Cu8 Mg3 Sr1 in #160 | DFT (r2SCAN) | shear modulus 33.8 GPa | Young's modulus 89.3 GPa | Poisson ratio 0.32 | density 6.05 g/cm³ | hydrostatic bulk modulus 83.4 GPa | universal anisotropy index 0.20
Cu1 Ni1 V1 in #187, on the lattice of VPtNi | vdW-DF (remark: doubtful) | net magnetic moment 0.00 μB/atom
Hf1 O4 Si1 in #141, pair made of Y incorporated on the Hf sublattice and antisite Si on the Hf sublattice | DFT (r2SCAN) (remark: the host may rearrange around Si_Hf–Y_Hf(+1)) | transition level above valence band (+1/0) -0.01 eV
Rb3LaAs2O6 in P-3m1 | DFT (r2SCAN) | electron mass (in the ab plane) 2.1 m_e | electron mass (along c) 3.2 m_e
C2/m In2Ge2O7(010) on I-42d CuGaS2(101) | r2SCAN+rVV10 | work of separation 0.870 J/m² | shortest distance across 1.95 Å | interface dipole -0.130 eV
α-MnSe in #225 | DFT (r2SCAN) | vibrational free energy (50 K) 23 meV/atom | vibrational free energy (100 K) 18 meV/atom | vibrational free energy (200 K) -6 meV/atom | vibrational free energy (298 K) -42 meV/atom | vibrational free energy (600 K) -194 meV/atom | vibrational free energy (1000 K) -456 meV/atom
Al7 Ba2 Zn1 in #115 | SevenNet-0 (machine-learned potential) | lowest optical phonon at the zone centre (negative if imaginary) 28.78 cm⁻¹
C16H30NiO6 in P-1 | r2SCAN+rVV10 | distance to the next valence band of its spin 0.48 eV | distance to the valence top of the other spin 0.16 eV
Al1 Os3 Tc4 in #12 | DFT (r2SCAN) | volume 14.0 Å³/atom
Au1 Sb1 V6 in #200 | DFT (r2SCAN) | bulk modulus 134 GPa
Ag1 Ir1 O6 Pt1 in #163 | DFT (r2SCAN) | nearest neighbours (Ir–O) 1.93 Å | nearest neighbours (Pt–O) 1.99 Å | nearest neighbours (Ag–O) 2.30 Å
Fr1 Lu1 Mn1 Se3 in #63 | r2SCAN+rVV10 | electron density of states mass 5.0 m_e | effective density of conduction states at 300 K 2.8e+20 per cm³ | distance to the next conduction band of its spin 0.01 eV | hole mass 3.6 m_e | hole density of states mass 6.1 m_e | effective density of valence states at 300 K 3.8e+20 per cm³
BaSO3 in Pm | DFT (r2SCAN) (remark: signs depend on the cell's orientation) | piezoelectric stress coefficient (e11) -0.07 C/m² | piezoelectric stress coefficient (e12) -0.09 C/m² | piezoelectric stress coefficient (e13) 0.06 C/m² | piezoelectric stress coefficient (e15) 0.15 C/m² | piezoelectric stress coefficient (e24) 0.05 C/m² | piezoelectric stress coefficient (e26) -0.13 C/m²
chalcopyrite ZnSiP2 in #122, As incorporated on the Si sublattice | r2SCAN with HSE06 band edges | transition level above valence band (+1/0) 1.45 eV | transition level below conduction band (+1/0) 0.54 eV | transition level above valence band (0/-1) 1.88 eV | transition level below conduction band (0/-1) 0.11 eV
B1 Rh2 Ru1 Y1 in #123 | DFT (r2SCAN) | absorption of a small sphere in water (400 to 700 nm) 9.9 μm²/μm³ | absorption of a small sphere in water (700 to 1350 nm) 6.4 μm²/μm³
C24H12Cl4N4O2S8 in #2, at 3 GPa | DFT (LDA) | computed band gap 0.00 eV